First-principles data

With TASK, we obtain for Pb3Be3S2Se4 in Cm (+0.75% uniaxial strain along [010]) (remark: doubtful) an effective mass of electrons of 1.06 m_e. With r2SCAN+rVV10 with HSE06 band edges, we obtain for the fcc Pd (100)/cubic TiPtSn (100) interface (remark: this method failed a lab check: a barrier's change between two metals on one substrate) a Φ_Bn of 0.82 eV and a Φ_Bp of 0.39 eV. With DFT-r2SCAN, we obtain for the sodium barium gallium nitride NaBaGa3N4 in P2/m a volumetric mass density of 5.74 g/cc and a cohesive energy of 3.94 eV atom⁻¹. With r2SCAN+rVV10 and r2SCAN, we obtain for SrLaCuTe3 in Cmcm an electron Fröhlich coupling constant of 1.52, a polaron binding energy E_pol (electron) of 27 meV, a m*_pol (electron) of 0.92 m_e, a Fröhlich polaron coupling constant for holes of 1.45, an E_b (hole polaron) of 26 meV and a polaronic hole mass of 0.90 m_e.